tetragonal Pt4Ir in I4/m, uniaxial strain ε = +1% along [110] | PBEsol | softest optical mode frequency at q = 0 (negative if unstable): 100.7 cm-1